First-principles data

Calculations on Ni2Ge (Pmmn, orthorhombic) with r²SCAN yield an ε″ (interband, 3 eV) of 9.5 and an ε″ (interband, 5 eV) of 9.4. Calculations on Ca2Ir2Si2C (C2/m) with r²SCAN yield a principal EFG component Vzz at the Ca site of 0.43 ×10²¹ V/m², a quadrupole asymmetry parameter for calcium of 0.50, a size of the Ca NMR quadrupolar coupling CQ of 0.421 MHz, a maximum calcium nuclear quadrupole resonance (NQR) frequency of 0.088 MHz and a principal EFG component Vzz at the Si site of 2.93 ×10²¹ V/m². With r²SCAN, we obtain for YMnFe4 (F-43m) a L* of 81, a CIELAB a* of 1, a b* value of 3 and a CIELAB chroma C* of 4. Calculations on Na vacancy in NaPbB5O9 (P21/c) (in the growth that favours it most) with r²SCAN with HSE06 band edges (remark: further charges may be stable) yield a defect formation energy E^f for a mid-gap Fermi level of 0.23 eV. Calculations on Y2MgNi (P4/mmm, tetragonal) with r²SCAN yield a K0 of 56 GPa. Calculations on a randomly substituted solid solution of CaxMg1−xO (x = 0.108) (Fm-3m, cubic) with r²SCAN yield an average Ca–O bond length of 2.25 Å and an average Mg–O bond length of 2.13 Å. With r²SCAN+rVV10, we obtain for NbRu5CoAl5 (I-4m2) a density of states N(E) averaged over approximately EF ± 0.4 eV of 0.528 states/eV per atom. Calculations on SrIr3Ge2 (P6/mmm) with r²SCAN yield a free-carrier plasma frequency of 5.65 eV, a root mean square (RMS) electron velocity on the Fermi surface of 7.44 ×10⁵ m/s, a resistivity–mean free path product (ρλ) of 12.6 ×10⁻¹⁶ Ω m², a ħω_p,min of 3.17 eV, a highest plasma frequency ωp in any direction of 8.70 eV and a ρ0λ along the best axis of 5.82 ×10⁻¹⁶ Ω m². With r²SCAN+rVV10, we obtain for the (10-1) surface of KCeGeSe4 (P21) (ending in Ce over Se, from the bulk band edges) a surface ionization potential of 4.11 eV. With r²SCAN, we obtain for VCo2Ni (P4/mmm, tetragonal) a magnetic moment of 0.22 Bohr magnetons per atom. With HSE06 with spin–orbit coupling, we obtain for BaSrMgSb2 (Cmc2_1, orthorhombic) an intrinsic Saa(600 K) of -530 uV/K, an intrinsic Saa(900 K) of -383 uV/K, an undoped b-axis Seebeck coefficient at 900 K of -63 uV/K, a Seebeck tensor component Scc at 600 K without doping of 374 uV/K and a Seebeck tensor component Scc at 900 K without doping of 236 uV/K. Calculations on Cs2PdI3Br (Amm2, orthorhombic) with r²SCAN+rVV10 yield a volume per atom of 46.5 A^3/atom. With HSE, we obtain for the S_O-Al_Ga associate in beta-Ga2O3 (remark: the host may rearrange around Al_Ga–S_O(+4)) a (4+/2+) thermodynamic transition level above the valence band edge of 1.24 eV and a (4+/2+) thermodynamic transition level below the conduction band edge of 2.94 eV. Calculations on Cu2ZnSiTeS3 (Cm) with HSE yield a calculated min. direct gap of 1.93 eV, a volumetric mass density of 4.56 g/cc and a formation energy ΔEcp relative to the most competing phases of 46 meV atom⁻¹. With HSE, we obtain for Li2VWO6 (P1) a max abs(m) in V atomic spheres of 0.72 μB. With r²SCAN, we obtain for Ba2LaIrO6 (C2/m, monoclinic) a relative change in magnetic moment per unit volumetric strain, (dM/M)/(dV/V) of 0.08 and an inverse volume compressibility of 134 GPa.